First-principles data

Q: What does DFT-r2SCAN give for ilmenite-type Cl$_{3}$MgNa?
A: The in-plane (ab) electron effective mass is 0.39 mₑ and the electron mass parallel to the c-axis is 0.40 mₑ.

Task: estimate the DFT-r2SCAN result for Sn4OF6 (P212121).
Answer: Kurtz–Perry effective second-harmonic generation coefficient d$_{KP}$ 0.38 pm/V, maximum second-order NLO coefficient d for co-polarized fundamental and SH waves 0.51 pm/V and Miller coefficient 0.027 pm/V

Task: estimate the r2SCAN+SOC result for holes in Ba$_{2}$ZnS$_{3}$ (barium zinc sulfide) (Pnma, #62).
Answer: thermoelectric power at 300 K and a carrier density of 1e+18 cm⁻³ 543 μV K⁻¹, thermoelectric power at 300 K and a carrier density of 1e+19 cm⁻³ 348 μV K⁻¹ and thermoelectric power at 300 K and a carrier density of 1e+20 cm⁻³ 178 μV K⁻¹

Task: estimate the DFT-r2SCAN result for the Mo-Co compound MoCo$_{2}$ (Immm, #71) (+2% (001) biaxial strain).
Answer: magnetic moment 0.84 μB/atom